First-principles data

Task: estimate the r2SCAN meta-GGA result for Co₅PtAl₆ [Cmmm, No. 65].
Answer: shortest Co–Al distance 2.43 Å and shortest Pt–Al distance 2.54 Å

Task: estimate the PET-OMat-S (machine-learned potential) result for ScCoSi [P4/nmm].
Answer: compression modulus 122 GPa